Calculated properties

[PET-MAD, harmonic, on a structure that the potential relaxed and DFT didn't] orthorhombic MgTa2O5 (space group Cmc21): upper edge divided by lower edge of the lowest-frequency gap in the phonon spectrum computed with a machine-learning force field (1 without a gap) = 1.1, zero-point vibrational energy (ZPVE) from a machine-learning interatomic potential = 69.6 meV atom⁻¹, vibrational entropy at 298 K by a learned potential = 142.4 J/(mol K)
[a learned potential, harmonic, on a structure that the potential relaxed and DFT didn't] tetragonal Sc4TiN5 (space group I4/mmm): upper edge divided by lower edge of the lowest-frequency gap in the phonon spectrum computed with a machine-learning force field (1 without a gap) = 1, zero-point vibrational energy (ZPVE) from a machine-learning interatomic potential = 74.2 meV atom⁻¹, vibrational entropy at 298 K by a learned potential = 143 J/(mol K)
[PET-OMat, harmonic, on a structure that the potential relaxed and DFT didn't] monoclinic GdCu3O3 (space group P2/c): upper edge divided by lower edge of the lowest-frequency gap in the phonon spectrum computed with a machine-learning force field (1 without a gap) = 1, zero-point vibrational energy (ZPVE) from a machine-learning interatomic potential = 48.7 meV atom⁻¹, vibrational entropy at 298 K by a learned potential = 203.7 J/(mol K)
[a learned potential, harmonic, on a structure that the potential relaxed and DFT didn't] triclinic chromium niobate (CrNbO4) (space group P-1): upper edge divided by lower edge of the lowest-frequency gap in the phonon spectrum computed with a machine-learning force field (1 without a gap) = 1, zero-point vibrational energy (ZPVE) from a machine-learning interatomic potential = 75.4 meV atom⁻¹, vibrational entropy at 298 K by a learned potential = 93.6 J/(mol K)
[PET-MAD, harmonic, on a structure that the potential relaxed and DFT didn't] monoclinic Ba3Sn3Bi4 (space group P21/m): upper edge divided by lower edge of the lowest-frequency gap in the phonon spectrum computed with a machine-learning force field (1 without a gap) = 1, zero-point vibrational energy (ZPVE) from a machine-learning interatomic potential = 13.5 meV atom⁻¹, vibrational entropy at 298 K by a learned potential = 545 J/(mol K)
[PET-MAD, harmonic, on a structure that the potential relaxed and DFT didn't] tetragonal Al2ZrS5 (space group I-4m2): upper edge divided by lower edge of the lowest-frequency gap in the phonon spectrum computed with a machine-learning force field (1 without a gap) = 1, zero-point vibrational energy (ZPVE) from a machine-learning interatomic potential = 46.9 meV atom⁻¹, vibrational entropy at 298 K by a learned potential = 196.8 J/(mol K)
[PET-MAD, harmonic, on a structure that the potential relaxed and DFT didn't] orthorhombic Ge5Te3 (space group Cmcm): upper edge divided by lower edge of the lowest-frequency gap in the phonon spectrum computed with a machine-learning force field (1 without a gap) = 1, zero-point vibrational energy (ZPVE) from a machine-learning interatomic potential = 27.0 meV atom⁻¹, vibrational entropy at 298 K by a learned potential = 323.2 J/(mol K)
[PET-MAD, harmonic, on a structure that the potential relaxed and DFT didn't] orthorhombic Zr2SnO6 (space group Pbcn): upper edge divided by lower edge of the lowest-frequency gap in the phonon spectrum computed with a machine-learning force field (1 without a gap) = 1, zero-point vibrational energy (ZPVE) from a machine-learning interatomic potential = 67.5 meV atom⁻¹, vibrational entropy at 298 K by a learned potential = 166.5 J/(mol K)
[PET-MAD, harmonic, on a structure that the potential relaxed and DFT didn't] trigonal CuScO (space group P3): upper edge divided by lower edge of the lowest-frequency gap in the phonon spectrum computed with a machine-learning force field (1 without a gap) = 1, zero-point vibrational energy (ZPVE) from a machine-learning interatomic potential = 50.2 meV atom⁻¹, vibrational entropy at 298 K by a learned potential = 77.1 J/(mol K)
[a learned potential, harmonic, on a structure that the potential relaxed and DFT didn't] orthorhombic La3InTe6 (space group P21212): upper edge divided by lower edge of the lowest-frequency gap in the phonon spectrum computed with a machine-learning force field (1 without a gap) = 1.13, zero-point vibrational energy (ZPVE) from a machine-learning interatomic potential = 19.1 meV atom⁻¹, vibrational entropy at 298 K by a learned potential = 449 J/(mol K)
[PET-MAD, harmonic, on a structure that the potential relaxed and DFT didn't] monoclinic Cu2SnTaTe5 (space group P2): upper edge divided by lower edge of the lowest-frequency gap in the phonon spectrum computed with a machine-learning force field (1 without a gap) = 1.04, zero-point vibrational energy (ZPVE) from a machine-learning interatomic potential = 20.4 meV atom⁻¹, vibrational entropy at 298 K by a learned potential = 401.4 J/(mol K)
[PET-MAD, harmonic, on a structure that the potential relaxed and DFT didn't] Ru2AgP3 (space group Pm): upper edge divided by lower edge of the lowest-frequency gap in the phonon spectrum computed with a machine-learning force field (1 without a gap) = 1, zero-point vibrational energy (ZPVE) from a machine-learning interatomic potential = 44.4 meV atom⁻¹, vibrational entropy at 298 K by a learned potential = 156.6 J/(mol K)
[a learned potential, harmonic, on a structure that the potential relaxed and DFT didn't] cubic BaV2F12 (space group Fd-3): upper edge divided by lower edge of the lowest-frequency gap in the phonon spectrum computed with a machine-learning force field (1 without a gap) = 1.28, zero-point vibrational energy (ZPVE) from a machine-learning interatomic potential = 56.5 meV atom⁻¹, vibrational entropy at 298 K by a learned potential = 453 J/(mol K)
[a learned potential, harmonic, on a structure that the potential relaxed and DFT didn't] rhombohedral ZrTa2C2 (space group R-3m): upper edge divided by lower edge of the lowest-frequency gap in the phonon spectrum computed with a machine-learning force field (1 without a gap) = 1.81, zero-point vibrational energy (ZPVE) from a machine-learning interatomic potential = 65.8 meV atom⁻¹, vibrational entropy at 298 K by a learned potential = 103.0 J/(mol K)
[PET-MAD, harmonic, on a structure that the potential relaxed and DFT didn't] monoclinic Nb2OTe2 (space group P21/m): upper edge divided by lower edge of the lowest-frequency gap in the phonon spectrum computed with a machine-learning force field (1 without a gap) = 1.05, zero-point vibrational energy (ZPVE) from a machine-learning interatomic potential = 38.2 meV atom⁻¹, vibrational entropy at 298 K by a learned potential = 161.0 J/(mol K)
[a learned potential, harmonic, on a structure that the potential relaxed and DFT didn't] monoclinic Hf3SnO8 (space group C2/c): upper edge divided by lower edge of the lowest-frequency gap in the phonon spectrum computed with a machine-learning force field (1 without a gap) = 1, zero-point vibrational energy (ZPVE) from a machine-learning interatomic potential = 68.8 meV atom⁻¹, vibrational entropy at 298 K by a learned potential = 229 J/(mol K)
[PET-OMat, harmonic, on a structure that the potential relaxed and DFT didn't] orthorhombic Ba3FeWN5 (space group Pnma): upper edge divided by lower edge of the lowest-frequency gap in the phonon spectrum computed with a machine-learning force field (1 without a gap) = 1.58, zero-point vibrational energy (ZPVE) from a machine-learning interatomic potential = 53.6 meV atom⁻¹, vibrational entropy at 298 K by a learned potential = 275 J/(mol K)
[PET-MAD, harmonic, on a structure that the potential relaxed and DFT didn't] orthorhombic Sr2LaGaS5 (space group Pnma): upper edge divided by lower edge of the lowest-frequency gap in the phonon spectrum computed with a machine-learning force field (1 without a gap) = 1.35, zero-point vibrational energy (ZPVE) from a machine-learning interatomic potential = 31.5 meV atom⁻¹, vibrational entropy at 298 K by a learned potential = 320.4 J/(mol K)
[PET-OMat, harmonic, on a structure that the potential relaxed and DFT didn't] Sr3RhO5 (space group P4/mbm): upper edge divided by lower edge of the lowest-frequency gap in the phonon spectrum computed with a machine-learning force field (1 without a gap) = 1.12, zero-point vibrational energy (ZPVE) from a machine-learning interatomic potential = 48.0 meV atom⁻¹, vibrational entropy at 298 K by a learned potential = 234.9 J/(mol K)
[PET-MAD, harmonic, on a structure that the potential relaxed and DFT didn't] triclinic CuSc3O6 (space group P-1): upper edge divided by lower edge of the lowest-frequency gap in the phonon spectrum computed with a machine-learning force field (1 without a gap) = 1, zero-point vibrational energy (ZPVE) from a machine-learning interatomic potential = 69.0 meV atom⁻¹, vibrational entropy at 298 K by a learned potential = 167 J/(mol K)
[PET-MAD, harmonic, on a structure that the potential relaxed and DFT didn't] monoclinic ZrGe2N4 (space group Pm): upper edge divided by lower edge of the lowest-frequency gap in the phonon spectrum computed with a machine-learning force field (1 without a gap) = 1, zero-point vibrational energy (ZPVE) from a machine-learning interatomic potential = 80.5 meV atom⁻¹, vibrational entropy at 298 K by a learned potential = 112.7 J/(mol K)
[a learned potential, harmonic, on a structure that the potential relaxed and DFT didn't] SrLaMgRuO6 (space group P21): upper edge divided by lower edge of the lowest-frequency gap in the phonon spectrum computed with a machine-learning force field (1 without a gap) = 1.08, zero-point vibrational energy (ZPVE) from a machine-learning interatomic potential = 63.1 meV atom⁻¹, vibrational entropy at 298 K by a learned potential = 204 J/(mol K)
[PET-MAD, harmonic, on a structure that the potential relaxed and DFT didn't] Au2Al3Si5 (space group P2/c): upper edge divided by lower edge of the lowest-frequency gap in the phonon spectrum computed with a machine-learning force field (1 without a gap) = 1, zero-point vibrational energy (ZPVE) from a machine-learning interatomic potential = 47.9 meV atom⁻¹, vibrational entropy at 298 K by a learned potential = 258 J/(mol K)
[a learned potential, harmonic, on a structure that the potential relaxed and DFT didn't] monoclinic Na3LiMg4Al2P6O24 (space group Cc), element: Mg: upper edge divided by lower edge of the lowest-frequency gap in the phonon spectrum computed with a machine-learning force field (1 without a gap) = 1.01, zero-point vibrational energy (ZPVE) from a machine-learning interatomic potential = 93.3 meV atom⁻¹, vibrational entropy at 298 K by a learned potential = 556 J/(mol K), Mg phonon band center (MLIP) = 290 cm⁻¹, one-dimensional root-mean-square displacement of magnesium at 298 K (MLIP) = 0.117 Å